Calculated properties

* tetragonal Zn<sub>2</sub>TeSe [I-42d]: r2SCAN+rVV10 total spin moment 0.00 μB/formula unit
* rhombohedral AcVF<sub>6</sub> [R-3]: r2SCAN+rVV10 (remark: the magnetic order is undecided) total spin moment 2.0 μB/formula unit